DFT results

When CuLu2Ge4O12 [P-1, triclinic] is calculated with r2SCAN+U, the theoretical Eg^dir is 2.83 eV.
When GaInMgS4 [Imma, orthorhombic] is calculated with r²SCAN, the conduction-band effective mass is 0.18 m0.